trigonal AlAsSiS (space group P3m1, trigonal)
functional: r2SCAN+rVV10
cell volume V (Z = 1): 90.29 Å³

tetragonal LiBeVO4 (space group I-4, tetragonal)
functional: DFT-r2SCAN
cell volume V (14 atoms): 154.0 Å³

trigonal Y2ZrP3 (space group P-3m1, trigonal)
functional: DFT-PBEsol
cell volume V (Z = 1): 122.4 Å³
volume per atom: 20.40 Å³

orthorhombic Nd2AlO3 (space group Immm, orthorhombic)
functional: DFT-PBEsol
cell volume V: 163.9 Å³
number of formula units Z: 2

hexagonal BaGeSi3O9 (space group P-6c2, hexagonal)
functional: r2SCAN+rVV10
cell volume V (Z = 2): 358.1 Å³

tetragonal La2O2Te (space group I4/mmm, tetragonal)
functional: PET-OMat-S (machine-learned potential)
cell volume V: 226.1 Å³
number of formula units Z: 2
volume per atom: 22.61 Å³

HfZrO4 (space group P-4m2)
functional: optB88-vdW
cell volume V (6 atoms): 68.37 Å³

rhombohedral GeTe
functional: DFT-HSE06
cell volume V (hexagonal axes, 6 atoms): 165.0 Å³